First-principles data

Formula; Symmetry; Case; Method; Remark; Result
AlGa5N3P3; P3m1; -; PET-MAD-S 1.6 (machine-learned potential); -; lowest Γ-point phonon frequency excluding acoustic modes (imaginary reported as negative) 57.37 1/cm
Al2Cu4MgV; P4/mmm; -; r²SCAN; -; magnetic moment per atom 0.0 μB/atom
cubic NiO(100)/tetragonal InGaP2(001) [zincblende (100)] stack; -; -; r2SCAN+rVV10 with HSE06 band edges; -; "valence band offset ΔEv (positive if lower in InGaP2) -1.31 eV; conduction band offset ΔEc (positive if lower in InGaP2) 1.54 eV"
TiSi3C4; P3m1; V substituting for Ti (site 1 of 2), 25% V; PBEsol+DMFT; -; "largest long-lived d-shell local moment in the paramagnetic state 0.287 Bohr magnetons; largest instantaneous d-electron local moment 1.718 Bohr magnetons"
Cl12NiRb4Sb; Cmmm; -; r2SCAN+U+rVV10; -; "electron effective mass along a 4.2 m0; conduction-band effective mass along b 5.5 m0; electron effective mass me* along the c direction 8.4 m0"
TaW2; Cmcm; -; r²SCAN; -; "electron occupation of the 5d subshell per tantalum atom 4.0; occupied Ta 5d band center relative to the Fermi level -2.35 eV; electron occupation of the 5d subshell per tungsten atom 5.0; occupied W 5d band center relative to the Fermi level -2.44 eV"
C10H12N2O5S; P21; -; r2SCAN+rVV10; -; "mean Bader charge on carbon atoms 0.32 e; mean Bader charge on hydrogen atoms 0.24 e; mean Bader charge on oxygen atoms -1.31 e; mean Bader charge on nitrogen atoms -1.35 e; mean Bader charge on sulfur atoms 3.15 e"
AsGa6N2P3; P3m1; -; r²SCAN; -; "c33 229.9 GPa; c44 49.01 GPa; ν_VRH 0.263; Vickers hardness HV from an empirical formula 8.466 GPa; polycrystalline longitudinal sound velocity 6.004 km/s; aggregate shear-wave velocity VS 3.406 km/s"
CaP4Sr2; Fdd2; -; r2SCAN+rVV10 and r2SCAN; -; "hole Fröhlich coupling constant 1.49; polaronic binding energy of a hole 41 meV; m_pol (holes) 1.8 m0; effective LO phonon energy ħω_LO 27 meV"
HfMgZn2; P4/mmm; -; r²SCAN; -; "shear modulus G 57.5 GPa; Young's modulus 143 GPa; Poisson coefficient 0.25; ρ 7.98 g/cc; bulk modulus under hydrostatic loading 93.8 GPa; universal anisotropy 1.6"
At2Gd2Pb; P-3m1; -; r2SCAN+rVV10; -; formation energy per atom -1.1 eV per atom
HgMg2Se5Zn2; I-4m2; -; the Wannier-Mott model (on r2SCAN's masses and permittivity); by the Wannier-Mott model; binding energy Eb of the lowest singlet exciton (G₀W₀ bands) 0.0418 eV
K4ScSe8Y3; R-3m; -; r2SCAN+rVV10; -; "energy above the ground-state hull 7 meV per atom; cohesive energy (E_coh) 4.67 eV per atom; ρ 4.10 g/cc"
film of cubic LaPd3(111) on hexagonal NaO(0001); -; -; r2SCAN+rVV10; this method failed a lab check: work of separation; work of separation 2.06 J/m²
CuGdO8W2; P-1; -; r2SCAN+U; -; formation energy per atom -2.4 eV per atom
Au2BaSb2Y; P-3m1; -; r2SCAN+rVV10; -; "electric field gradient Vzz at Sb -11.9 ×10²¹ V/m²; EFG asymmetry parameter η at the Sb site 0.00; modulus of the antimony nuclear quadrupole coupling e²Qq/h 157 MHz; highest-frequency Sb NQR line 47.0 MHz"